(10-10)-oriented hexagonal Mg<sub>2</sub>RhAl<sub>3</sub> surface (P6<sub>3</sub>/mmc), d<sub>slab</sub> = 9.1 Å by r2SCAN (remark: doubtful) → electronic density of states near the Fermi level (within about 0.2 eV) 0.430 states/eV per atom
Mg2Ni3Ga2 (R-3m) by r2SCAN → number of 3d electrons per nickel atom in filled states 9.0, DOS-weighted average of E − E<sub>F</sub> over occupied Ni 3d states -1.76 eV, number of 4s electrons per gallium atom in filled states 1.3, DOS-weighted average of E − E<sub>F</sub> over occupied Ga 4s states -6.70 eV, number of 4p electrons per gallium atom in filled states 2.6, DOS-weighted average of E − E<sub>F</sub> over occupied Ga 4p states -3.32 eV
trigonal palladium thiophosphate (Pd<sub>3</sub>P<sub>2</sub>S<sub>8</sub>) (P-3m1) by r²SCAN + SOC → intrinsic carrier density at 900 K 1.7e+16 cm^-3
tetragonal lithium indium sulfide (LiInS<sub>2</sub>) (P-4m2) by r2SCAN → heat of formation -1.1 eV per atom